{"compound": "PtPdAuGa", "space_group": "P4mm", "method": "r²SCAN+SOC", "D(E) averaged from about 0.2 eV below to about 0.2 eV above E_F [states/eV per atom]": 0.285, "avg. Fermi velocity v_F [10⁵ m/s]": 8.659}
{"compound": "tetragonal MgCdSSe", "space_group": "P4/mmm, No. 123", "method": "PBEsol", "D(E) averaged from about 0.2 eV below to about 0.2 eV above E_F [states/eV per atom]": 0.096, "Hill shear modulus [GPa]": 39.97, "isotropic Young's modulus in the Voigt–Reuss–Hill (VRH) scheme [GPa]": 102.0, "elastic constant C11 [GPa]": 129.0, "elastic constant C12 [GPa]": 55.12, "elastic constant C13 [GPa]": 45.33}
{"compound": "rhombohedral Sc₂ZrN₂", "space_group": "R3̄m, No. 166", "method": "HSE06", "D(E) averaged from about 0.2 eV below to about 0.2 eV above E_F [states/eV per atom]": 0.405}
{"compound": "tetragonal La₂Rh₄ZnGe₃", "space_group": "P4̄m2, No. 115", "method": "optB88-vdW", "D(E) averaged from about 0.2 eV below to about 0.2 eV above E_F [states/eV per atom]": 0.684}
{"compound": "Ti2SiGe", "space_group": "C2/m", "method": "WC", "D(E) averaged from about 0.2 eV below to about 0.2 eV above E_F [states/eV per atom]": 0.564}
{"compound": "orthorhombic ZrIrAs", "space_group": "Imm2, No. 44", "method": "PBEsol", "D(E) averaged from about 0.2 eV below to about 0.2 eV above E_F [states/eV per atom]": 0.404}
{"compound": "VMo2SiC4", "space_group": "P3m1", "method": "HSE06", "D(E) averaged from about 0.2 eV below to about 0.2 eV above E_F [states/eV per atom]": 0.253}
{"compound": "cubic TiMn₂Ga", "space_group": "Fm3̄m, No. 225", "method": "r²SCAN", "remark": "doubtful", "D(E) averaged from about 0.2 eV below to about 0.2 eV above E_F [states/eV per atom]": 0.704, "avg. Fermi velocity v_F [10⁵ m/s]": 4.172, "spin polarisation near the Fermi level [%]": -28.23, "Hill shear modulus [GPa]": 58.14, "isotropic Young's modulus in the Voigt–Reuss–Hill (VRH) scheme [GPa]": 142.9, "elastic constant C11 [GPa]": 126.7}
{"compound": "cubic K₂TaBr₆", "space_group": "Fm3̄m, No. 225", "system": "+1.5% biaxial strain in the (001) plane", "method": "LDA", "D(E) averaged from about 0.2 eV below to about 0.2 eV above E_F [states/eV per atom]": 0.941}
{"compound": "monoclinic ScIBr", "space_group": "P2₁/m, No. 11", "system": "ultrathin sheet, 1 layer", "method": "rVV10", "remark": "doubtful: the cells may differ in a second way, such as a distortion that only some of them made, so their differences needn't come from the stated change", "D(E) averaged from about 0.2 eV below to about 0.2 eV above E_F [states/eV per atom]": 0.801}
{"compound": "monoclinic ZrTiTe₄", "space_group": "P2/m, No. 10", "method": "LDA", "remark": "doubtful", "D(E) averaged from about 0.2 eV below to about 0.2 eV above E_F [states/eV per atom]": 0.377}
{"compound": "NbSeTe", "system": "sheet, two layers, parallel, Se over Nb", "method": "rev-vdW-DF2", "D(E) averaged from about 0.2 eV below to about 0.2 eV above E_F [states/eV per atom]": 1.038}
{"compound": "MnFe2Co", "space_group": "I4/mmm", "method": "HISS", "remark": "doubtful: it relaxed to a cell whose proportions differ from the given one's by over 8%", "D(E) averaged from about 0.2 eV below to about 0.2 eV above E_F [states/eV per atom]": 0.312, "spin polarisation near the Fermi level [%]": -28.94, "maximum local spin moment [Bohr magnetons]": 4.102}
{"compound": "cubic FeSi₂", "space_group": "Fm3̄m, No. 225", "system": "+3% shear strain between [110] and [001]", "method": "r²SCAN", "D(E) averaged from about 0.2 eV below to about 0.2 eV above E_F [states/eV per atom]": 0.835, "avg. Fermi velocity v_F [10⁵ m/s]": 4.217, "strain energy per atom [meV per atom]": 1.694, "shearing stress (τ) [GPa]": 1.414}
{"compound": "trigonal HfHgTe₂", "space_group": "P3m1, No. 156", "method": "WC", "D(E) averaged from about 0.2 eV below to about 0.2 eV above E_F [states/eV per atom]": 0.189, "avg. Fermi velocity v_F [10⁵ m/s]": 4.198}
{"compound": "hexagonal CoNi₂InSb", "space_group": "P6̄m2, No. 187", "system": "+1.5% uniaxial strain along [1-100]", "method": "OFR2", "D(E) averaged from about 0.2 eV below to about 0.2 eV above E_F [states/eV per atom]": 0.889}
{"compound": "hexagonal CuIn", "space_group": "P6₃/mmc, No. 194", "system": "-3% uniaxial strain along [1-100]", "method": "LDA", "D(E) averaged from about 0.2 eV below to about 0.2 eV above E_F [states/eV per atom]": 0.408, "avg. Fermi velocity v_F [10⁵ m/s]": 10.64, "strain energy per atom [meV per atom]": 2.412, "axial stress under uniaxial loading (tensile positive) [GPa]": -1.274}
{"compound": "trigonal Ta₂Cr₃C₂N₃", "space_group": "P3m1, No. 156", "system": "-2.25% biaxial strain in the (0001) plane", "method": "PBEsol", "D(E) averaged from about 0.2 eV below to about 0.2 eV above E_F [states/eV per atom]": 0.230, "strain energy per atom [meV per atom]": 22.67, "average in-plane normal stress (+ tensile, − compressive) [GPa]": -17.98}
{"compound": "tetragonal LaPtGe", "space_group": "I4₁md, No. 109", "method": "SCAN+rVV10", "D(E) averaged from about 0.2 eV below to about 0.2 eV above E_F [states/eV per atom]": 0.591}
{"compound": "ZrTi2Mo", "space_group": "P4/mmm", "method": "r²SCAN", "D(E) averaged from about 0.2 eV below to about 0.2 eV above E_F [states/eV per atom]": 1.517, "avg. Fermi velocity v_F [10⁵ m/s]": 2.861, "directionally averaged bare plasma frequency [eV]": 4.787, "ħω_p,ab [eV]": 5.234, "intraband plasma frequency ω_p (E ∥ c) [eV]": 3.734, "product of resistivity and electron mean free path, averaged over directions [10⁻¹⁶ Ω m²]": 7.247}
{"compound": "NbRh2Cu3Al2", "space_group": "P3m1", "method": "HSE06", "D(E) averaged from about 0.2 eV below to about 0.2 eV above E_F [states/eV per atom]": 0.311}
{"compound": "hexagonal ScIrSi", "space_group": "P6̄2m, No. 189", "method": "PBEsol", "D(E) averaged from about 0.2 eV below to about 0.2 eV above E_F [states/eV per atom]": 0.312}
{"compound": "cubic Cd₃HgTe₄", "space_group": "Pm3̄m, No. 221", "method": "WC", "D(E) averaged from about 0.2 eV below to about 0.2 eV above E_F [states/eV per atom]": 0.486}
{"compound": "Y5RuAl4", "space_group": "P4/mmm", "system": "on the lattice of Sc5RuAl4", "method": "HSEsol", "D(E) averaged from about 0.2 eV below to about 0.2 eV above E_F [states/eV per atom]": 0.221}